* Zr4Sn2CN in P-3m1: r²SCAN volume of the conventional unit cell (Z = 1) 141.4 Å³